The point defect Sn_Sb in orthorhombic Sb2Se3 (Wyckoff position 4c at (0.36, 0.25, 0.96)) was studied in DD-RSH-CAM, where its transition level ε(+/−) measured from the VBM equals 0.49 eV and its transition level ε(+/−) measured down from the CBM equals 0.89 eV.

Interstitial Hf diffusion in zincblende InP (q = +2) was studied in DFT (r2SCAN), where its Em (3D) equals 1.31 eV.

Within hybrid DFT (HSE06), CsRbSiSeS2 in C2/m is found to have a calculated electronic band gap of 3.64 eV.

SrPtAl2 in Cmcm was studied in DFT (r2SCAN), where its Vzz(Sr) equals -8.03 ×10²¹ V/m², its electric field gradient asymmetry η at the strontium nucleus equals 0.78, its magnitude of CQ(Sr) equals 59.3 MHz, its highest nuclear quadrupole resonance frequency of strontium equals 9.37 MHz, its Vzz(Al) equals 3.24 ×10²¹ V/m² and its electric field gradient asymmetry η at the aluminum nucleus equals 0.02.

Pt3AuZn6 in P21/m was studied in DFT (r2SCAN), where its Pt 5d contribution to N(EF) in states per eV per Pt atom equals 0.23, its Au 5d contribution to N(EF) in states per eV per Au atom equals 0.079 and its Zn 3d contribution to N(EF) in states per eV per Zn atom equals 0.007.

BiGeTe3 in P-31m was studied in r2SCAN with spin–orbit coupling (remark: The undoped crystal's own electrons and holes change the coefficient by 10 μV/K or more up to 10¹⁸ per cm³ at 300 K, up to 10¹⁹ at 600 K and up to 10²⁰ at 900 K, and the second set's often at heavier doping and lower temperature too. Those values, of which some even have their sign reversed, hang on the gap, and on giving electrons and holes the same relaxation time. r2SCAN usually makes a gap too narrow. HSE06 gives these bands a gap of 0.08 eV), where its intrinsic conductivity per unit relaxation time (σ/τ) at T = 300 K equals 0.18 ×10¹⁸ per Ω m s, its intrinsic conductivity per unit relaxation time (σ/τ) at T = 600 K equals 0.86 ×10¹⁸ per Ω m s and its intrinsic conductivity per unit relaxation time (σ/τ) at T = 900 K equals 2.3 ×10¹⁸ per Ω m s.

La8Ir3 in R-3 was studied in DFT (r2SCAN), where its plasma energy ħω_p equals 1.81 eV, its rms Fermi velocity ⟨v_F²⟩^(1/2) equals 1.91 ×10⁵ m/s, its interconnect figure of merit ρλ equals 31.7 ×10⁻¹⁶ Ω m², its lowest free-carrier plasma energy equals 1.75 eV, its maximum Drude plasma frequency equals 1.84 eV and its figure of merit ρλ along the optimal transport axis equals 31.2 ×10⁻¹⁶ Ω m².

Pb2CdO2I2 in C2/m was studied in B3LYP, where its calculated electronic band gap equals 3.51 eV.

LiScMo2O8 in P-3m1 was studied in r2SCAN with spin–orbit coupling, where its SOC-induced valence-band spin splitting equals 0.00 meV, its valence-band spin-splitting coefficient α equals 0.00 eV Å, its spin splitting of the conduction band equals 0.00 meV and its spin-splitting parameter α of the conduction band equals 0.00 eV Å.

Within r2SCAN+rVV10, Sr5P4 in Cmce is found to have a vibrational free energy at 50 K of 28 meV/atom, a vibrational free energy at 100 K of 24 meV/atom, a vibrational free energy at 200 K of 3 meV/atom, a vibrational free energy at 298 K of -28 meV/atom, a vibrational free energy at 600 K of -169 meV/atom and a vibrational free energy at 1000 K of -414 meV/atom.

Within TASK, TlGaF6 in R-3 (+3% biaxial strain in the (0001) plane, other dimensions held) is found to have an electron effective mass of 0.63 m0.

Er5C2Br9 in P21/c was studied in r2SCAN+rVV10 shifted to the HSE06 gap, where its long-wavelength index of refraction equals 2.19, its high-frequency relative permittivity equals 4.81, its index of refraction n for 589 nm light equals 2.24, its long-wavelength birefringence equals 0.072, its birefringence value (Δn) at λ = 589 nm equals 0.132 and its lowest photon energy with direct absorption coefficient α_dir ≥ 1 μm⁻¹ equals 1.88 eV.